{"compound": "CaNi", "space_group": "Cmcm", "method": "DFT (r2SCAN)", "wavelength (dip in reflectance) [nm]": 560, "reflectance (dip in reflectance) [%]": 47}
{"compound": "Au2ZnGa2", "space_group": "P-3m1", "method": "DFT (r2SCAN)", "wavelength (dip in reflectance) [nm]": 730, "reflectance (dip in reflectance) [%]": 60}
{"compound": "La2Sc2Sn2O", "space_group": "I4/mmm", "method": "DFT (r2SCAN)", "wavelength (dip in reflectance) [nm]": 440, "reflectance (dip in reflectance) [%]": 39}
{"compound": "Mg3RhAg", "space_group": "Cmcm", "method": "DFT (r2SCAN)", "wavelength (dip in reflectance) [nm]": 520, "reflectance (dip in reflectance) [%]": 48}
{"compound": "PdPt2Cu6", "space_group": "R-3m", "method": "DFT (r2SCAN)", "wavelength (dip in reflectance) [nm]": 540, "reflectance (dip in reflectance) [%]": 60}
{"compound": "Ca3Co4Si4", "space_group": "I-43m", "method": "DFT (r2SCAN)", "wavelength (dip in reflectance) [nm]": 430, "reflectance (dip in reflectance) [%]": 38}
{"compound": "TiNi4Cu", "space_group": "F-43m", "method": "DFT (r2SCAN)", "wavelength (dip in reflectance) [nm]": 540, "reflectance (dip in reflectance) [%]": 59}
{"compound": "Sc2Ir2Zn", "space_group": "Immm", "method": "DFT (r2SCAN)", "wavelength (dip in reflectance) [nm]": 490, "reflectance (dip in reflectance) [%]": 44}
{"compound": "Zr6IrAl2", "space_group": "P-62m", "method": "DFT (r2SCAN)", "wavelength (dip in reflectance) [nm]": 520, "reflectance (dip in reflectance) [%]": 51}
{"compound": "Sc2Mg2Ti", "space_group": "I4/mmm", "method": "DFT (r2SCAN)", "wavelength (dip in reflectance) [nm]": 440, "reflectance (dip in reflectance) [%]": 53}
{"compound": "Ca2Au4InGe3", "space_group": "P-4m2", "method": "DFT (r2SCAN)", "wavelength (dip in reflectance) [nm]": 530, "reflectance (dip in reflectance) [%]": 43}
{"compound": "Sr2MgCu3Sn4", "space_group": "P-4m2", "method": "DFT (r2SCAN)", "wavelength (dip in reflectance) [nm]": 550, "reflectance (dip in reflectance) [%]": 36}
{"compound": "Y3Nb2Al9", "space_group": "Immm", "method": "DFT (r2SCAN)", "wavelength (dip in reflectance) [nm]": 400, "reflectance (dip in reflectance) [%]": 47}
{"compound": "Sr6PS2Br3", "space_group": "C2/m", "method": "r2SCAN+rVV10", "wavelength (dip in reflectance) [nm]": 650, "reflectance (dip in reflectance) [%]": 1}
{"compound": "Y2AsS", "space_group": "R-3m", "method": "DFT (r2SCAN)", "wavelength (dip in reflectance) [nm]": 670, "reflectance (dip in reflectance) [%]": 3}
{"compound": "Ta4GaAlB2", "space_group": "P-6m2", "method": "DFT (r2SCAN)", "wavelength (dip in reflectance) [nm]": 440, "reflectance (dip in reflectance) [%]": 41}